DFT results

DFT-r2SCAN run on RbSbO2 (C2/c), (010) surface, ending in Rb over Sb, from the bulk band edges finished: surface ionization potential (IP) = 3.86 eV
r2SCAN shifted to the HSE06 gap run on H6 Ir1 K2 Na1 (No. 225) finished: direct optical absorption onset E_onset at 10 μm⁻¹ = 5.24 eV, 589 nm absorption coefficient due to k-conserving transitions = 0.00 per μm, photovoltaic efficiency limit of a 0.5 μm film from direct optical transitions = 0.0 %
DFT-r2SCAN run on Ac2 Li1 O6 Ru1 (No. 14), 99Ru Mössbauer spectrum finished: Ru Mössbauer isomer shift with respect to ruthenium metal = 0.11 mm/s
PET-OMat-S (machine-learned potential) run on Rh3 Sb1 Zn2 (No. 164), +2% uniaxial strain along [11-20] finished: lowest ω_opt(Γ) (< 0 if imaginary) = 92.58 cm^-1
DFT-HSE06 run on C1 K1 N1 O1 (No. 160) finished: heat of formation = -1.03 eV atom⁻¹
DFT-r2SCAN run on Ca1 La1 Si3 (No. 63) finished: ε_2 at 0.5 eV excluding the intraband (Drude) term = 56, ε_2 at 0.75 eV excluding the intraband (Drude) term = 40, ε_2 at 1 eV excluding the intraband (Drude) term = 32, ε_2 at 1.25 eV excluding the intraband (Drude) term = 26, ε_2 at 1.5 eV excluding the intraband (Drude) term = 18, ε_2 at 2 eV excluding the intraband (Drude) term = 11
DFT-r2SCAN run on B2 C1 Ni2 Th1 (No. 139) finished: ω_p = 5.09 eV, Fermi-surface rms average of v_F = 4.60 ×10⁵ m/s, ρ_0 × λ = 9.07 ×10⁻¹⁶ Ω m², smallest principal plasma frequency = 4.45 eV, highest plasma frequency ω_p in any direction = 5.38 eV, ρλ along the most favorable axis = 8.09 ×10⁻¹⁶ Ω m²
DFT-r2SCAN run on Bi3ScMo2O12 (C2/c) finished: strongest infrared line wavenumber = 718 cm^-1, band strength A of the most intense IR absorption = 3331 km/mol, sum of IR intensities = 20322 km/mol, highest polar longitudinal optical phonon frequency = 919 cm^-1
DFT-r2SCAN run on Sr3Th2NpN6 (C2/m) finished: N_v at 300 K = 1.2e+20 per cm³, energy separation to the next valence band of the same spin = 0.03 eV, separation of the valence-band edges of the two spin channels = 0.88 eV
DFT-PBEsol run on Ir1 Si2 (No. 58) finished: lowest ω_opt(Γ) (< 0 if imaginary) = 51.66 cm^-1
DFT-r2SCAN run on Ba1 Mg1 Rh1 Zn2 (No. 123) finished: unsigned quadrupole coupling constant (QCC) of Zn = 35.1 MHz, highest-frequency Zn NQR line = 10.5 MHz
r2SCAN+SOC run on Ag2InGaSe4 (I-4), holes (remark: The undoped crystal's own electrons and holes change the coefficient by 10 μV/K or more up to 10¹⁸ per cm³ at 600 K and up to 10¹⁹ at 900 K, and the second set's often at heavier doping and lower temperature too. Those values, of which some even have their sign reversed, hang on the gap, and on giving electrons and holes the same relaxation time. r2SCAN usually makes a gap too narrow. HSE06 gives these bands a gap of 1.15 eV) finished: maximum S²σ/τ at 300 K for abs(S) ≥ 100 μV/K = 8.3 ×10¹⁰ W/(m K² s)
DFT-r2SCAN run on Sr2La3PaN6 (C2/m) finished: modulus of rigidity (G) = 58.8 GPa, E = 150 GPa, Poisson's ratio ν = 0.28, mass per unit volume = 6.95 g/cm^3, hydrostatic bulk modulus = 111 GPa, A^U = 0.53
PET-OMat-S (machine-learned potential) run on fct iron platinum, +2% uniaxial strain along [100] finished: ΔE vs. the undeformed cell = 3.934 meV atom⁻¹, axial stress under uniaxial loading (tensile positive) = 4.376 GPa
DFT-r2SCAN run on Mo1 O8 Ta2 (No. 35) finished: hole effective mass m_h* harmonically averaged over directions = 2.363 mₑ
r2SCAN+rVV10 run on Br8 Hg2 Pd1 Rb2 (No. 12) finished: Rb-projected ⟨ω_ph⟩ = 68 cm^-1, Hg-projected ⟨ω_ph⟩ = 64 cm^-1, Pd-projected ⟨ω_ph⟩ = 150 cm^-1, Br-projected ⟨ω_ph⟩ = 102 cm^-1
DFT-r2SCAN run on Lu1 P1 Pt1 (No. 187) finished: ε_2 at 3 eV excluding the intraband (Drude) term = 8.1, ε_2 at 5 eV excluding the intraband (Drude) term = 9.4
r2SCAN+rVV10 run on Cs1 Nd1 S4 Sn1 (No. 11) finished: hole effective mass along the b axis = 0.40 mₑ, hole effective mass at 2 degrees from the crystallographic a direction = 8.6 mₑ, effective mass of holes at 2° to the ab-plane normal = 27 mₑ
DFT-r2SCAN run on C1 Hf3 Pb1 (No. 63) finished: lowest ω_opt(Γ) (< 0 if imaginary) = 71.21 cm^-1
DFT-r2SCAN run on SrScIrO6 (P312) finished: reflectivity for light of wavelength 450 nm = 35 %, reflectivity for light of wavelength 550 nm = 32 %, reflectivity for light of wavelength 633 nm = 29 %, reflectivity for light of wavelength 650 nm = 29 %
DFT-HSE06 run on Fr2 H6 Zr1 (No. 164) finished: heat of formation = -0.08 eV atom⁻¹
DFT-r2SCAN run on Au2 La1 Zn4 (No. 136) finished: DOS at E_F with SOC = 0.29 per eV per atom
DFT-r2SCAN run on Rh2 Sc6 Zn1 (No. 71) finished: heat of formation = -0.56 eV atom⁻¹
DFT-r2SCAN run on Au1 Rh1 Ti2 (No. 123) finished: B_0 = 172 GPa